Calculated properties

## AlN (space group P42/mnm), Si on N's site
r2SCAN with HSE06 band edges results
remark: further charges may be stable
FWHM at 300 K of the luminescence from hole capture by a centre of charge -1: 0.56 eV

## NiAs-type BaO (space group P63/mmc), Ba vacancy
r2SCAN with HSE06 band edges results
spectral width of the emission at T = 300 K (e⁻ capture, initial q = -1): 0.46 eV

## trigonal YOF, zirconium atom occupying an yttrium lattice site (Zr(Y))
r2SCAN with HSE06 band edges results
FWHM at 300 K of the luminescence from hole capture by a centre of charge 0: 0.72 eV

## Mg3ZnO4 (space group Cmmm, no. 65), missing zinc atom (v(Zn))
r2SCAN with HSE06 band edges results
spectral width of the emission at T = 300 K (e⁻ capture, initial q = -1): 0.72 eV

## cubic Y2O3, fluorine atom occupying an oxygen lattice site (F(O))
hybrid DFT (HSE06) results
remark: further charges may be stable
FWHM at 300 K of the luminescence from hole capture by a centre of charge 0: 0.68 eV

## Sc(TeO3)F (space group Pnna, no. 52), chlorine atom occupying an oxygen lattice site (Cl(O)), 8e (0.05, 0.16, 0.35)
r2SCAN with HSE06 band edges results
FWHM at 300 K of the luminescence from hole capture by a centre of charge 0: 0.74 eV

## AgMg2GaS4 (space group I-42m, no. 121), missing sulfur atom (v(S))
r2SCAN with HSE06 band edges results
FWHM at 300 K of the luminescence from hole capture by a centre of charge -1: 0.38 eV

## HfO2 (space group Pca21), N on O's site, site 4a at 0.13 0.43 0.36
hybrid DFT (HSE06) results
remark: further charges may be stable
spectral width of the emission at T = 300 K (e⁻ capture, initial q = 0): 0.69 eV